Computed values

AM05 run on RbNaBa2P2 in P-4m2 finished: bulk elastic modulus = 26 GPa
r2SCAN run on Mg7Ga in P-6m2 finished: bulk elastic modulus = 43 GPa